Calculated properties

compound & space group & system & method & result \\
\hline
Ga$_3$Al$_3$PAs$_5$ & #146 & - & HSE06 hybrid DFT & median energy of the optical transitions 5.161 eV \\
C$_2$H$_3$CuClN & #11 & lattice parameters set to C$_2$H$_3$AuClN values & r2SCAN+D3(BJ) & median energy of the optical transitions 8.442 eV \\
LiCa2AgCl6 & R3 & at 1.5 GPa & r2SCAN meta-GGA & median energy of the optical transitions 9.810 eV \\
SnGa$_2$MgN$_4$ & #25 & - & r2SCANh & median energy of the optical transitions 7.698 eV \\
calcium hexafluorosilicate (CaSiF6) & R-3 & - & mTASK & median energy of the optical transitions 23.68 eV \\
Al$_2$GaIn$_3$As$_6$ & #8 & (001) biaxial strain, ε = +2.4% & TPSS & median energy of the optical transitions 3.276 eV; energy relative to the unstrained cell 9.049 meV/atom; mean in-plane stress, positive in tension 2.330 GPa \\
ZrSeTe & #24 & under uniaxial strain of -0.5% in the [010] direction & r2SCAN meta-GGA & median energy of the optical transitions 3.827 eV \\